First-principles data

formula; symmetry; case; method; result
CHfZr; No. 12; -; r²SCAN; "convex hull distance ΔE_hull 41 meV per atom; atomization energy per atom 7.28 eV atom⁻¹; electronic DOS g(E_F) 0.58 per eV per atom; bare Sommerfeld coefficient 4.11 mJ/(mol K²); crystallographic density D_x 9.27 g/cc; ΔE_f with SOC -0.725 eV atom⁻¹"
Sr4CaO5; I4/m; -; r²SCAN; "molar heat capacity at constant volume at 50 K 41 J/(mol K); molar heat capacity at constant volume at 100 K 117 J/(mol K); molar heat capacity at constant volume at 200 K 195 J/(mol K); molar heat capacity at constant volume at 298 K 222 J/(mol K); molar heat capacity at constant volume at 600 K 242 J/(mol K); molar heat capacity at constant volume at 1000 K 247 J/(mol K)"
Rb2Mn(SO4)2·6H2O; P21/c; -; r2SCAN+U; "phonon entropy at 50 K 74 J/(mol K); phonon entropy at 100 K 189 J/(mol K); phonon entropy at 200 K 375 J/(mol K); phonon entropy at 298 K 524 J/(mol K); phonon entropy at 600 K 868 J/(mol K); phonon entropy at 1000 K 1178 J/(mol K)"
Ga3Ir4Ti; No. 51; -; r²SCAN; "convex hull distance ΔE_hull 55 meV per atom; atomization energy per atom 5.83 eV atom⁻¹; electronic DOS g(E_F) 0.40 per eV per atom; bare Sommerfeld coefficient 7.60 mJ/(mol K²); crystallographic density D_x 15.08 g/cc; ΔE_f with SOC -0.593 eV atom⁻¹"
O7V3Zn; No. 2; -; r2SCAN+U; "phonon entropy at 50 K 13 J/(mol K); phonon entropy at 100 K 46 J/(mol K); phonon entropy at 200 K 124 J/(mol K); phonon entropy at 298 K 196 J/(mol K); phonon entropy at 600 K 358 J/(mol K); phonon entropy at 1000 K 491 J/(mol K)"
N6ScY5; No. 12; -; r²SCAN; "phonon entropy at 50 K 10 J/(mol K); phonon entropy at 100 K 53 J/(mol K); phonon entropy at 200 K 160 J/(mol K); phonon entropy at 298 K 250 J/(mol K); phonon entropy at 600 K 438 J/(mol K); phonon entropy at 1000 K 586 J/(mol K)"
Rh6Ti5Zn; No. 71; -; r²SCAN; "convex hull distance ΔE_hull 30 meV per atom; atomization energy per atom 5.59 eV atom⁻¹; electronic DOS g(E_F) 0.80 per eV per atom; bare Sommerfeld coefficient 22.4 mJ/(mol K²); crystallographic density D_x 8.82 g/cc"
NiZn2; Pnma; -; r2SCAN, quasi-harmonic to first order, at constant pressure, with the electrons' part, if any; C_p(300 K) from r2SCAN 74.1 J/(mol K)
Lu2Pt; No. 62; -; r²SCAN; "convex hull distance ΔE_hull 0.0 meV per atom; atomization energy per atom 5.83 eV atom⁻¹; electronic DOS g(E_F) 0.80 per eV per atom; bare Sommerfeld coefficient 5.61 mJ/(mol K²); crystallographic density D_x 13.06 g/cc; ΔE_f with SOC -1.052 eV atom⁻¹"
Ti6Pt7Al16; Fm-3m; -; r²SCAN; "convex hull distance ΔE_hull 0.0 meV per atom; atomization energy per atom 5.20 eV atom⁻¹; electronic DOS g(E_F) 0.32 per eV per atom; bare Sommerfeld coefficient 22.0 mJ/(mol K²); crystallographic density D_x 7.70 g/cc; ΔE_f with SOC -0.877 eV atom⁻¹"
LaNiZn; C2/m; -; r2SCAN, harmonic, at constant volume; constant-volume heat capacity at 298 K (r2SCAN, harmonic approximation) 72.6 J/(mol K)
Co2Ni5Sn; No. 139; -; PBEsol+DMFT; electronic specific heat coefficient C_el/T 133.92 mJ/(mol K²)
MnH2P2O7; C2/c; -; r2SCAN+U; "molar heat capacity at constant volume at 50 K 29 J/(mol K); molar heat capacity at constant volume at 100 K 73 J/(mol K); molar heat capacity at constant volume at 200 K 131 J/(mol K); molar heat capacity at constant volume at 298 K 169 J/(mol K); molar heat capacity at constant volume at 600 K 235 J/(mol K); molar heat capacity at constant volume at 1000 K 266 J/(mol K)"
CaHfN2; R-3m; -; r2SCAN, harmonic; "upper-to-lower edge frequency ratio of the lowest phonon band gap (r2SCAN, 1 if no gap) 1; zero-point energy (ZPE) calculated with r2SCAN 61.9 meV per atom; lattice vibrational entropy (r2SCAN, T = 298 K) 79.6 J/(mol K)"
ScNi2Al; P63/mmc; -; r²SCAN; "convex hull distance ΔE_hull 80 meV per atom; atomization energy per atom 4.77 eV atom⁻¹; electronic DOS g(E_F) 0.77 per eV per atom; bare Sommerfeld coefficient 7.32 mJ/(mol K²); crystallographic density D_x 5.55 g/cc"
Ho2O2Se; P-3m1; -; r²SCAN; "phonon entropy at 50 K 11.0 J/(mol K); phonon entropy at 100 K 40.0 J/(mol K); phonon entropy at 200 K 93.5 J/(mol K); phonon entropy at 298 K 133.5 J/(mol K); phonon entropy at 600 K 213.5 J/(mol K); phonon entropy at 1000 K 276.0 J/(mol K)"
SrScPt; P4/nmm; -; r²SCAN; "convex hull distance ΔE_hull 5 meV per atom; atomization energy per atom 4.73 eV atom⁻¹; electronic DOS g(E_F) 0.98 per eV per atom; bare Sommerfeld coefficient 6.96 mJ/(mol K²); crystallographic density D_x 6.69 g/cc; ΔE_f with SOC -0.887 eV atom⁻¹"
Ta2MoPt; Fm-3m; -; PBEsol+DMFT; electronic specific heat coefficient C_el/T 11.908 mJ/(mol K²)
Ba2RhPt3As4; P-4m2; -; r²SCAN; "convex hull distance ΔE_hull 88 meV per atom; atomization energy per atom 4.64 eV atom⁻¹; electronic DOS g(E_F) 0.56 per eV per atom; bare Sommerfeld coefficient 13.2 mJ/(mol K²); crystallographic density D_x 10.03 g/cc; ΔE_f with SOC -0.825 eV atom⁻¹"
ZnV2O4; I41/amd; at 6 GPa; PBEsol+DMFT; electronic specific heat coefficient C_el/T 24.031 mJ/(mol K²)
Cu3Ga4; No. 12; -; r²SCAN; "convex hull distance ΔE_hull 54 meV per atom; atomization energy per atom 3.35 eV atom⁻¹; electronic DOS g(E_F) 0.33 per eV per atom; bare Sommerfeld coefficient 5.39 mJ/(mol K²); crystallographic density D_x 7.44 g/cc"
Ba2In3MgPd4; No. 115; -; r²SCAN; "convex hull distance ΔE_hull 42 meV per atom; atomization energy per atom 3.59 eV atom⁻¹; electronic DOS g(E_F) 0.55 per eV per atom; bare Sommerfeld coefficient 13.0 mJ/(mol K²); crystallographic density D_x 7.23 g/cc"
Mn3Sc2; No. 64; -; r²SCAN; "convex hull distance ΔE_hull 150 meV per atom; atomization energy per atom 3.52 eV atom⁻¹; electronic DOS g(E_F) 0.95 per eV per atom; bare Sommerfeld coefficient 11.15 mJ/(mol K²); crystallographic density D_x 4.62 g/cc"
CuInS4Si; No. 82; -; r²SCAN; "phonon entropy at 50 K 23.8 J/(mol K); phonon entropy at 100 K 67.2 J/(mol K); phonon entropy at 200 K 143.5 J/(mol K); phonon entropy at 298 K 200.9 J/(mol K); phonon entropy at 600 K 313.6 J/(mol K); phonon entropy at 1000 K 401.1 J/(mol K)"